First-principles data

PET-OMAD-S (machine-learned potential) gives ordered Cd0.5Zn0.5Te [R-3m, no. 166] a unit cell volume (hexagonal axes) of 296.8 Å³ and a number of atoms in the cell of 12.
r2SCAN+D4 gives BiAl2O3F3 [P6_3cm, no. 185] a cell volume V (Z = 2) of 223.4 Å³.
PET-OMat-S (machine-learned potential) predicts that Nb3Se12I [P4/mnc] has a unit cell volume of 1885 Å³ and a number of formula units Z of 4.
PBEsol predicts that Au3Ag3Sb2 [P-6m2, no. 187] has a cell volume V of 150.5 Å³ and a number of atoms in the cell of 8.